Calculated properties

Ca4Pd2Ag5 (space group P2/m) by r²SCAN => L* (CIELAB colour) 83, redness (a*) -2, yellowness (b*) 10, CIELAB chroma C* 10
a-Be₀.₇Si₀.₃O₁.₃ on a 4H-SiC substrate by r²SCAN with hybrid band edges (remark: a learned potential made the glass) => valence band offset (VBO, hole barrier) 3.11 eV
Ta3V(PO4)6 (space group P1) by r²SCAN+U => bulk modulus 72 GPa
La₄Pt₃Zn (space group Pmm2) by r²SCAN => mean atomic volume 25.9 Å³ per atom
K3Ba2NpSe6 (space group C2/m) by r²SCAN+rVV10 => energy above the convex hull 42 meV/atom, cohesive energy 4.12 eV atom⁻¹, density ρ 4.59 g/cm³, formation energy per atom including spin-orbit coupling -1.760 eV atom⁻¹
K₃InCl₄ (space group Cmmm) by HSE => calculated band gap Eg 4.30 eV
SnTeO₄ (space group Pnc2) by r²SCAN => energy separation ΔE to the next valence band 0.74 eV
Ag2ZnSnSTe3 (space group Cm), +1% biaxial strain in the (001) plane by GGA-PBEsol => maximum first-shell bond length around zinc 2.692 Å, (001) out-of-plane strain -1.359 %